Simulation summary

Compound; Space group; Functional; Result
B2 W0.5Mo0.5; -; revPBE; "electronic density of states near the Fermi level (within about 0.2 eV) 0.521 states/eV per atom; Fermi velocity averaged over the Fermi surface 6.242 10⁵ m/s; polarization-averaged intraband plasma energy 7.396 eV; directionally averaged resistivity–mean free path product 7.336 10⁻¹⁶ Ω m²"
CdVO3; P4mm; DFT (PBE); "electronic density of states near the Fermi level (within about 0.2 eV) 0.468 states/eV per atom; maximum local spin moment 0.642 μB"
VTaN2; P-6m2, No. 187; DFT-LDA; electronic density of states near the Fermi level (within about 0.2 eV) 0.108 states/eV per atom
CuRuW2; I4/mmm, No. 139; revPBE; "electronic density of states near the Fermi level (within about 0.2 eV) 0.817 states/eV per atom; Fermi velocity averaged over the Fermi surface 3.401 10⁵ m/s"